Calculations on the tetragonal Sr2CuGa7 (111) surface (P4mm, tetragonal) with r2SCAN yield a γ_surf of 0.88 J/m^2.

With r2SCAN, we obtain for tetragonal Zr2CoNiSb2 (P-4m2, tetragonal) a single-crystal elastic constant C33 of 264.4 GPa, a single-crystal elastic constant C44 of 65.91 GPa, a Voigt-Reuss-Hill Poisson ratio ν_VRH of 0.269, a polycrystalline P-wave velocity of 5.481 km s⁻¹, a polycrystalline transverse sound velocity of 3.081 km s⁻¹ and a Debye temperature Θ_D from the average sound velocity of 383.7 K.